First-principles data

Within r²SCAN, BaPdCuAl₅ [P4mm] is found to have a net magnetic moment of 0.00 μB per formula unit.